Computed values

r²SCAN run on Na₂NbO₂(AsO₄) (C2/c, #15), (110) surface plane, 2 O termination above Na finished: perpendicular relaxation of the outermost oxygen atoms away from the slab's central plane = -0.07 angstrom
SevenNet-l3i5 (machine-learned potential) run on MgAg₂SiS₄ (I4̄2m, #121) finished: polycrystalline shear modulus in the Voigt-Reuss-Hill approximation = 15.07 GPa, isotropic Young's modulus in the Voigt–Reuss–Hill (VRH) scheme = 41.56 GPa, elastic stiffness constant C11 = 71.27 GPa, elastic stiffness constant C12 = 51.54 GPa, elastic stiffness constant C13 = 48.79 GPa, elastic stiffness constant C33 = 72.77 GPa
r²SCAN+rVV10 run on C20H18FeO (P21) finished: O 2p orbital occupancy per atom = 4.3, barycentre of the filled part of the O 2p band referenced to the valence band edge Ev = -4.88 eV
r²SCAN+U run on Sr₂La₃CuFe₄O₁₅ (R3̄m, #166) finished: Sr 4d projected DOS at the Fermi level (states/eV per Sr atom) = 0.001, La 5d projected DOS at the Fermi level (states/eV per La atom) = 0.001, La 4f projected DOS at the Fermi level (states/eV per La atom) = 0.002, Cu 3d projected DOS at the Fermi level (states/eV per Cu atom) = 0.12, Fe 3d projected DOS at the Fermi level (states/eV per Fe atom) = 0.12, O 2p projected DOS at the Fermi level (states/eV per O atom) = 0.098
DD-RSH-CAM run on double perovskite Ca₃TeO₆, Sb_Te (remark: further charges may be stable) finished: (+1/0) charge transition level above the VBM = 2.01 eV, (+1/0) charge transition level below the CBM = 5.27 eV, (0/-1) charge transition level above the VBM = 2.16 eV, (0/-1) charge transition level below the CBM = 5.12 eV
r²SCAN run on Cu₄P₃Se₄ (P1̄, #2) finished: elastic modulus c24 = -7.7 GPa, elastic modulus c25 = -1.2 GPa, elastic modulus c26 = 7.5 GPa, elastic modulus c34 = -12.0 GPa, elastic modulus c35 = -2.4 GPa, elastic modulus c36 = 2.0 GPa
r²SCAN+rVV10 run on LiCuGa₂Se₂S₂ (C2, #5) (remark: doubtful: it includes the strain energy of another functional's geometry) finished: formation enthalpy = -0.9 eV atom⁻¹
r²SCAN run on AgAuSn6 (R-3) finished: shortest Au–Sn bond length = 2.80 angstrom, shortest Ag–Sn bond length = 2.84 angstrom